compound; space group; system; theory; remark; result; lab value
Mn3Pd4Ag; Pmmm; -; r²SCAN; -; "number of 3d electrons per manganese atom in filled states 5.4; manganese 3d band centre (filled states only, Fermi level at zero) -3.30 eV; number of 4d electrons per palladium atom in filled states 9.4; palladium 4d band centre (filled states only, Fermi level at zero) -2.94 eV; number of 4d electrons per silver atom in filled states 9.8; silver 4d band centre (filled states only, Fermi level at zero) -4.73 eV"; -
Ag2InGaO4; P2/m; 1 + 1 superlattice; r2SCANh; -; computed bandgap energy 1.53 eV; -
Sr2BiSbO6; C2/m; -; r²SCAN; -; bulk modulus B0 135 GPa; -
Be4B; P4/nmm; -; BLYP; -; formation energy -0.07 eV per atom; formation enthalpy -18.8 kcal/mol (298 K)
BiInRuO6; P-31c; -; r²SCAN; metallic, and in good metals electrons carry most of the heat; "B/G 1.79; longitudinal sound velocity vL 5.13 km s⁻¹; shear wave velocity 2.90 km s⁻¹; average sound speed v_avg 3.23 km s⁻¹; ΘD 410 K; κph,min 1.1 W/m-K"; -
La6Ti2O5S8; P2_1/m; -; r²SCAN; -; "number of 2p electrons per oxygen atom in filled states 4.8; O 2p-band center vs. VBM (occupied states) -3.66 eV; number of 3p electrons per sulfur atom in filled states 4.6; S 3p-band center vs. VBM (occupied states) -1.66 eV"; -
SnS2; R-3m; -; HSE06; -; computed band gap energy Eg of the free-standing monolayer 2.46 eV; -
MnAlB3O7; Cmme; -; r2SCAN+U; -; magnetic moment 0.00 Bohr magnetons per atom; -
Hf2ZrMoSi2; Fmm2; -; PBEsol+DMFT; -; "largest long-lived d-shell local moment in the paramagnetic state 0.079 μ_B; largest unscreened (instantaneous) d-shell local moment 1.786 μ_B; quasi-particle mass in units of the bare band mass 1.039"; -
Ag9Si2O8(NO3); P1; -; r²SCAN; -; conduction-band effective mass 0.56 m₀; -
orthorhombic perovskite MgGeO3; -; -; LDA; doubtful: it includes the strain energy of another functional's geometry; relative energy E_rel (reference: P4mm structure) -242.7 meV per atom; -
Ca5Pt2In; I4/mcm; -; r²SCAN; -; density of states at the Fermi level 0.29 per eV per atom; -